Formula  Space group  Case  Method  Remark  Result
molybdenite (moly disulfide)  P63/mmc, no. 194  chlorine atom occupying a sulfur lattice site paired with an interstitial hydrogen atom (Cl_{S}–H_{i})  DFT-HSE06  shallow levels aren't counted  highest stable charge state q_max 2 e; lowest stable net charge -1 e
quartz (silicon(IV) oxide)  P3221, no. 154  arsenic atom occupying a silicon lattice site paired with a boron atom occupying a silicon lattice site (AsSi–BSi)  DFT-HSE06  shallow levels aren't counted  highest stable charge state q_max 1 e
rutile tin(IV) oxide  -  antimony atom occupying a tin lattice site paired with a vacant tin site (SbSn–VSn)  DFT-HSE06  Sb_Sn–v_Sn(+1) can rearrange into a lower defect; the host may rearrange around Sb_Sn–v_Sn(+1); Sb_Sn–v_Sn can rearrange into a lower defect; shallow levels aren't counted  highest stable charge state q_max 1 e
hafnium zirconate (HfZrO4)  Pc, no. 7  vacant hafnium site paired with an interstitial hydrogen atom (Va_{Hf}–H_{i}), ordered mixed crystal  DFT-HSE06  the host may rearrange around v_Hf–H_i(+2); a lower state of v_Hf–H_i(+2) may be missing; shallow levels aren't counted  highest stable charge state q_max 2 e
wurtzite aluminium nitride  -  zinc atom occupying an aluminum lattice site paired with a vacant nitrogen site (ZnAl–VN)  DFT-HSE06  shallow levels aren't counted  highest stable charge state q_max 2 e; lowest stable net charge -2 e
monoclinic hafnium(IV) oxide  P21/c, no. 14  tungsten atom occupying a hafnium lattice site paired with a vacant hafnium site (WHf–VHf)  DFT-HSE06  W_Hf–v_Hf(+2) can rearrange into a lower defect; the host may rearrange around W_Hf–v_Hf(+2); a lower state of W_Hf–v_Hf(+2) may be missing; W_Hf–v_Hf can rearrange into a lower defect; shallow levels aren't counted  highest stable charge state q_max 2 e
wurtzite gallium mononitride  P63mc, no. 186  calcium atom occupying a gallium lattice site paired with a magnesium atom occupying a gallium lattice site (CaGa–MgGa)  DFT-HSE06  the host may rearrange around Ca_Ga–Mg_Ga(+1); shallow levels aren't counted  highest stable charge state q_max 1 e
bixbyite In2O3  Ia-3  Al on In's site next to Mo on In's site  DFT-HSE06  shallow levels aren't counted  highest stable charge state q_max 3 e; lowest stable net charge 1 e
monoclinic zirconium(IV) oxide  -  gallium atom occupying a zirconium lattice site paired with a lanthanum atom occupying a zirconium lattice site (GaZr–LaZr)  DFT-HSE06  the host may rearrange around Ga_Zr–La_Zr(+1); a lower state of Ga_Zr–La_Zr(+1) may be missing; shallow levels aren't counted  highest stable charge state q_max 1 e
zinc-blende ZnSe  F-43m  Zn vacancy  DFT-HSE06  the host may rearrange around v_Zn(+1); shallow levels aren't counted  highest stable charge state q_max 1 e
wurtzite zinc monoxide  -  nitrogen atom occupying an oxygen lattice site paired with a vacant zinc site (NO–VZn)  DFT-HSE06  N_O–v_Zn(+3) can rearrange into a lower defect; N_O–v_Zn can rearrange into a lower defect; shallow levels aren't counted  highest stable charge state q_max 3 e
HfSiO4  I41/amd  vacancy of Hf next to interstitial H  DFT-HSE06  the host may rearrange around v_Hf–H_i(+2); shallow levels aren't counted  highest stable charge state q_max 2 e
cubic yttrium sesquioxide  Ia-3, no. 206  nitrogen atom occupying an oxygen lattice site paired with a vacant oxygen site (NO–VO)  DFT-HSE06  N_O–v_O(+6) has rearranged away from the named sites; N_O–v_O(+6) may not be converged; shallow levels aren't counted  highest stable charge state q_max 6 e
C-type scandium sesquioxide  -  interstitial hydrogen atom paired with an interstitial hydrogen atom (H_{i}–H_{i})  DFT-HSE06  shallow levels aren't counted  highest stable charge state q_max 2 e; lowest stable net charge -2 e